Calculated properties

compound & symmetry & method & result \\
\hline
trigonal HfSn$_2$S$_6$ & P-31m, trigonal & rev-vdW-DF2 & unit cell volume 207.6 Å³; number of formula units Z 1 \\
rhombohedral Ba$_3$TaNbO$_8$ & R3m, rhombohedral & SevenNet-l3i5+D3(BJ) (machine-learned potential) & unit cell volume (hexagonal axes, 39 atoms) 691.4 Å³ \\
Al2HfTe5 & P-6m2 & r²SCAN+rVV10 & unit cell volume (8 atoms) 251.4 Å³ \\
trigonal tin nitride & P31c, trigonal & PET-MAD-S 1.6 (machine-learned potential) & unit cell volume (28 atoms) 475.6 Å³; volume per atom 16.98 Å³ \\